Calculated properties

ordered Ge₀.₅Si₀.₅O₂ (Cmmm), under 6 GPa pressure; r2SCAN; longest center-to-vertex distance in the Si coordination polyhedron 1.787 angstrom; volume change -2.034 %